La2Pd6BSb (space group #166) by DFT (r2SCAN) => mean Bader atomic volume of lanthanum 22.1 Å³, mean Bader atomic volume of palladium 19.9 Å³, mean Bader atomic volume of boron 6.1 Å³, mean Bader atomic volume of antimony 24.7 Å³
Na4Mn3PaSe8 (sodium manganese protactinium selenide) (space group #166) by DFT (r2SCAN) => mean Bader atomic volume of sodium 9.5 Å³, mean Bader atomic volume of manganese 12.4 Å³, mean Bader atomic volume of protactinium 19.6 Å³, mean Bader atomic volume of selenium 34.4 Å³
Ca5Pd6Ge6 (calcium palladium germanide) (space group #229) by DFT (r2SCAN) => mean Bader atomic volume of calcium 13.9 Å³, mean Bader atomic volume of palladium 21.0 Å³, mean Bader atomic volume of germanium 23.8 Å³
Cu3Te2 (copper telluride) (space group #113) by DFT (r2SCAN) => mean Bader atomic volume of copper 14.3 Å³, mean Bader atomic volume of tellurium 29.6 Å³
HfTi3Rh2 (space group P4mm) by DFT (r2SCAN) => mean Bader atomic volume of hafnium 17.4 Å³, mean Bader atomic volume of titanium 11.9 Å³, mean Bader atomic volume of rhodium 21.3 Å³
Ca7Au3 intermetallic (space group #61) by DFT (r2SCAN) => mean Bader atomic volume of calcium 20.1 Å³, mean Bader atomic volume of gold 57.3 Å³
SrScMg2In4 intermetallic (space group #166) by DFT (r2SCAN) => mean Bader atomic volume of strontium 23.2 Å³, mean Bader atomic volume of scandium 13.5 Å³, mean Bader atomic volume of magnesium 8.3 Å³, mean Bader atomic volume of indium 40.0 Å³
Zr2TiNi3PdAs4 (space group #6) by DFT (r2SCAN) => mean Bader atomic volume of zirconium 13.6 Å³, mean Bader atomic volume of titanium 10.7 Å³, mean Bader atomic volume of nickel 13.0 Å³, mean Bader atomic volume of palladium 17.9 Å³, mean Bader atomic volume of arsenic 20.6 Å³
CaTl3 intermetallic (space group #221) by DFT (r2SCAN) => mean Bader atomic volume of calcium 15.4 Å³, mean Bader atomic volume of thallium 32.3 Å³
Ba3Mn2WO9 (space group P-3m1) by r²SCAN+U => mean Bader atomic volume of barium 20.8 Å³, mean Bader atomic volume of manganese 8.1 Å³, mean Bader atomic volume of tungsten 8.4 Å³, mean Bader atomic volume of oxygen 12.3 Å³
CeCo9Ge4 (cerium cobalt germanide) (space group #140) by DFT (r2SCAN) => mean Bader atomic volume of cerium 19.5 Å³, mean Bader atomic volume of cobalt 11.8 Å³, mean Bader atomic volume of germanium 14.9 Å³
CsCaHCl2 (space group P4/mmm) by r²SCAN+rVV10 => mean Bader atomic volume of cesium 36.4 Å³, mean Bader atomic volume of calcium 13.7 Å³, mean Bader atomic volume of hydrogen 18.2 Å³, mean Bader atomic volume of chlorine 33.0 Å³
Sr2AgCuF8 (strontium silver copper fluoride) (space group #2) by r²SCAN+U => mean Bader atomic volume of silver 16.5 Å³, mean Bader atomic volume of strontium 16.4 Å³, mean Bader atomic volume of copper 11.3 Å³, mean Bader atomic volume of fluorine 14.9 Å³
Tl2TiSb2Se6 (space group C2/m) by r²SCAN+rVV10 => mean Bader atomic volume of thallium 31.0 Å³, mean Bader atomic volume of titanium 10.2 Å³, mean Bader atomic volume of antimony 21.3 Å³, mean Bader atomic volume of selenium 31.8 Å³
Cu3HfSe4 (copper hafnium selenide) (space group #215) by DFT (r2SCAN) => mean Bader atomic volume of copper 15.4 Å³, mean Bader atomic volume of hafnium 13.6 Å³, mean Bader atomic volume of selenium 31.1 Å³
AuAsTe4 (space group #12) by r²SCAN+rVV10 => mean Bader atomic volume of gold 22.7 Å³, mean Bader atomic volume of arsenic 21.3 Å³, mean Bader atomic volume of tellurium 28.8 Å³
Rb2LiPbI5 (rubidium lithium lead iodide) (space group #36) by r²SCAN+rVV10 => mean Bader atomic volume of rubidium 29.5 Å³, mean Bader atomic volume of lithium 4.2 Å³, mean Bader atomic volume of lead 27.1 Å³, mean Bader atomic volume of iodine 55.1 Å³
C14H14ClN3O2 (space group #4) by r²SCAN+rVV10 => mean Bader atomic volume of carbon 9.5 Å³, mean Bader atomic volume of hydrogen 6.2 Å³, mean Bader atomic volume of oxygen 16.1 Å³, mean Bader atomic volume of nitrogen 12.9 Å³, mean Bader atomic volume of chlorine 30.9 Å³
Pr3WO6(BO3) (space group #173) by DFT (r2SCAN) => mean Bader atomic volume of praseodymium 16.8 Å³, mean Bader atomic volume of tungsten 9.0 Å³, mean Bader atomic volume of boron 1.4 Å³, mean Bader atomic volume of oxygen 13.9 Å³
YbSc3(BO3)4 (space group #2) by DFT (r2SCAN) => mean Bader atomic volume of ytterbium 12.0 Å³, mean Bader atomic volume of scandium 8.5 Å³, mean Bader atomic volume of boron 1.5 Å³, mean Bader atomic volume of oxygen 13.6 Å³
CaPd6As4 (space group P-6m2) by DFT (r2SCAN) => mean Bader atomic volume of calcium 13.2 Å³, mean Bader atomic volume of palladium 17.1 Å³, mean Bader atomic volume of arsenic 17.6 Å³
Eu2PtSi3 (europium platinum silicide) (space group #191) by DFT (r2SCAN) => mean Bader atomic volume of europium 19.3 Å³, mean Bader atomic volume of platinum 27.7 Å³, mean Bader atomic volume of silicon 20.6 Å³
LaF3 (space group P63/mmc) by DFT (r2SCAN) => mean Bader atomic volume of lanthanum 16.9 Å³, mean Bader atomic volume of fluorine 12.7 Å³
YPt2Al intermetallic (space group #194) by DFT (r2SCAN) => mean Bader atomic volume of yttrium 14.2 Å³, mean Bader atomic volume of platinum 26.5 Å³, mean Bader atomic volume of aluminum 7.4 Å³
Ca2MgPtO6 (space group P21/c) by DFT (r2SCAN) => mean Bader atomic volume of calcium 11.3 Å³, mean Bader atomic volume of magnesium 4.5 Å³, mean Bader atomic volume of platinum 11.0 Å³, mean Bader atomic volume of oxygen 12.9 Å³
K2Ga4O7 (potassium gallium oxide) (space group #162) by DFT (r2SCAN) => mean Bader atomic volume of potassium 16.3 Å³, mean Bader atomic volume of gallium 7.7 Å³, mean Bader atomic volume of oxygen 13.0 Å³
Ti3P-type La3Ge by DFT (r2SCAN) => mean Bader atomic volume of lanthanum 31.5 Å³, mean Bader atomic volume of germanium 34.9 Å³
Lu2TiO5 (lutetium titanium oxide) (space group #62) by DFT (r2SCAN) => mean Bader atomic volume of lutetium 11.9 Å³, mean Bader atomic volume of titanium 7.0 Å³, mean Bader atomic volume of oxygen 13.5 Å³
Rb2MgCl4 (rubidium magnesium chloride) (space group #139) by r²SCAN+rVV10 => mean Bader atomic volume of rubidium 27.9 Å³, mean Bader atomic volume of magnesium 5.4 Å³, mean Bader atomic volume of chlorine 32.8 Å³
CsCu2TcBr8 (cesium copper technetium bromide) (space group #12) by r²SCAN+U+rVV10 => mean Bader atomic volume of cesium 40.0 Å³, mean Bader atomic volume of copper 15.1 Å³, mean Bader atomic volume of technetium 13.9 Å³, mean Bader atomic volume of bromine 33.1 Å³
Zr2Rh2Al intermetallic (space group #71) by DFT (r2SCAN) => mean Bader atomic volume of zirconium 14.7 Å³, mean Bader atomic volume of rhodium 24.9 Å³, mean Bader atomic volume of aluminum 9.8 Å³
YCo2Ga2 intermetallic (space group #129) by DFT (r2SCAN) => mean Bader atomic volume of yttrium 15.2 Å³, mean Bader atomic volume of cobalt 15.9 Å³, mean Bader atomic volume of gallium 16.5 Å³